Calculated properties

Crystal, Space group, Method, Mean Bader charge (Ta) [e], Mean Bader charge (Mo) [e], Mean Bader charge (Cr) [e]
CrMo₂Ta, "F4̄3m, no. 216", r2SCAN meta-GGA, 0.51, -0.28, 0.04